PdV2Se2S4 (C2/m) by r2SCAN+rVV10 => calculated band-gap energy 0.00 eV
Nb$_{12}$P$_{7}$ (P$\bar{6}$) by r2SCAN meta-GGA => ρλ along the worst axis 62.2 ×10⁻¹⁶ Ω m²
(1$\bar{1}$1)-oriented Fe$_{4}$GaMn surface (P$\bar{1}$) by r2SCAN meta-GGA => electron work function 4.06 eV
AcBa$_{2}$NbO$_{6}$ (R$\bar{3}$) by HSE06 hybrid DFT => calculated smallest direct band-gap energy E$_{g}$,dir 4.85 eV, calculated band-gap energy (incl. SOC) 4.61 eV, calculated smallest same-k valence-to-conduction gap with SOC 4.65 eV
Ba3Sc2ZrO9 (P-3m1), Y substituting for Sc, 1 in 4 by BEEF-vdW => N(E) within ~0.4 eV of E$_{F}$ 0.868 states/eV per atom
Br$_{2}$HK (R$\bar{3}$m), ε_[1$\bar{1}$00] = -2.4%, uniaxial by r2SCAN meta-GGA => lowest zone-centre optic mode frequency (negative when imaginary) 54.21 cm^-1
rock-salt HfC (Fm-3m) by r2SCAN meta-GGA => electrical resistivity at 300 K 13.0 micro-ohm cm; vs measured: resistivity 37 μΩ cm (298 K)
Gd$_{2}$Ge$_{5}$Ru$_{3}$ (Ibam) by r2SCAN meta-GGA => maximum integrated spin magnetization within an atomic sphere 7.06 μ_B, stabilization energy of the best altermagnetic state over the best competing magnetic state -1.6 meV per magnetic atom
Ir$_{5}$MoZr$_{6}$ (Cmmm) by r2SCAN meta-GGA => per-atom electron population of the occupied Zr(4d) states 3.0, centre of gravity of the occupied Zr 4d states with respect to the Fermi energy -3.28 eV, per-atom electron population of the occupied Mo(4d) states 5.5, centre of gravity of the occupied Mo 4d states with respect to the Fermi energy -1.96 eV, per-atom electron population of the occupied Ir(5d) states 8.0, centre of gravity of the occupied Ir 5d states with respect to the Fermi energy -3.55 eV
Ca$_{2}$Hf$_{3}$O$_{8}$ (C2/m), electrons in the conduction band by HSE06 with spin–orbit coupling => Seebeck coefficient at 900 K and a carrier concentration of 1e+18 cm⁻³ -675 μV/K, Seebeck coefficient at 900 K and a carrier concentration of 1e+19 cm⁻³ -477 μV/K, Seebeck coefficient at 900 K and a carrier concentration of 1e+20 cm⁻³ -285 μV/K, Seebeck coefficient at 900 K and a carrier concentration of 1e+21 cm⁻³ -133 μV/K
Al$_{12}$Ga$_{3}$Zn (P4/mmm) by r2SCAN meta-GGA (remark: metallic, and in good metals electrons carry most of the heat) => K/μ 2.85, P-wave velocity V$_{P}$ 5.64 km s⁻¹, transverse sound velocity 2.76 km s⁻¹, mean sound speed 3.10 km s⁻¹, Debye temperature (Θ$_{D}$) 366 K, minimum lattice thermal conductivity 0.98 W m-1 K-1
Ge$_{2}$MgNa$_{4}$Se$_{6}$ (C2) by r2SCAN meta-GGA => effective mass of holes normal to the (100) plane 1.1 mₑ, m*$_{h}$,b 2.1 mₑ, effective hole mass along the crystallographic c axis 7.8 mₑ
NiPt$_{8}$ (I4/mmm) by r2SCAN meta-GGA => elastic tensor component C$_{11}$ 259 GPa, elastic tensor component C$_{12}$ 260 GPa, elastic tensor component C$_{13}$ 181 GPa, elastic tensor component C$_{33}$ 493 GPa, elastic tensor component C$_{44}$ 111 GPa, elastic tensor component C$_{66}$ 152 GPa
La3Ag8Al3 (C2/m) by r2SCAN meta-GGA => orbital-resolved DOS at E$_{F}$ for La 5d (eV⁻¹ per La atom) 1.12, orbital-resolved DOS at E$_{F}$ for La 4f (eV⁻¹ per La atom) 0.10, orbital-resolved DOS at E$_{F}$ for Ag 4d (eV⁻¹ per Ag atom) 0.065, orbital-resolved DOS at E$_{F}$ for Al 3p (eV⁻¹ per Al atom) 0.80
As$_{2}$C$_{2}$TiV$_{3}$ (P3m1) by r2SCAN meta-GGA => bulk modulus 207 GPa
BiCu$_{2}$O$_{2}$Se$_{2}$Y (P4mm), Zr substituting for Y, sublattice concentration 1/4 by DFT (PBEsol) (remark: doubtful: the moment doesn't fit the electron count, so bands are partly filled on this k-mesh) => total magnetization of the cell 0.627 μ_B, largest local magnetic moment (spin contribution) 0.133 μ_B
O$_{4}$VW (Pbcn) by r2SCAN meta-GGA (remark: the magnetic order is undecided) => largest atomic magnetic moment 1.67 μ_B, saturation magnetisation μ_0M_s 0.00 T, unsigned degree of spin polarisation at E$_{F}$ 0.00 %, energy by which FM order is favored over the best competing order -16 meV per magnetic atom
6H-perovskite Ba$_{3}$O$_{9}$Ru$_{2}$Tm by r2SCAN meta-GGA => electron effective mass in the ab plane 6.6 mₑ
wurtzite AlN (P63mc), C on N's site next to a vacancy of N by PBE0 => trap level E$_{t}$ − E$_{v}$ (2+/3+) 0.50 eV, trap level E$_{t}$ − E$_{v}$ (+/2+) 1.80 eV, trap level E$_{t}$ − E$_{v}$ (0/+) 1.87 eV, trap level E$_{t}$ − E$_{v}$ (-/0) 5.06 eV, trap level E$_{t}$ − E$_{v}$ (2-/-) 5.57 eV
Ba$_{3}$O$_{9}$ScTe$_{2}$ (P$\bar{3}$m1) by r2SCAN meta-GGA => interband part of Im ε(ω) at a photon energy of 3 eV 2.9, interband part of Im ε(ω) at a photon energy of 5 eV 2.4
La3RuPt2 (P4/mmm) by r2SCAN meta-GGA => ρλ along the worst axis 20.7 ×10⁻¹⁶ Ω m²
Re$_{14}$RuW (P$\bar{6}$m2) by time-dependent r2SCAN => main peak position of the TDDFT energy-loss function 28.4 eV
MoNbNi$_{6}$ (Pmm2) by r2SCAN meta-GGA => principal component of the electric field gradient at the niobium site 3.60 ×10²¹ V/m², asymmetry parameter η of the Nb EFG tensor 0.21, Nb NQCC (absolute value) 27.8 MHz, highest nuclear quadrupole resonance frequency of niobium 4.62 MHz, principal component of the electric field gradient at the molybdenum site -2.92 ×10²¹ V/m², asymmetry parameter η of the Mo EFG tensor 0.81
C$_{12}$H$_{16}$FeN$_{2}$O$_{8}$ (C2/m) by HSE06 hybrid DFT => calculated smallest direct band-gap energy E$_{g}$,dir 2.35 eV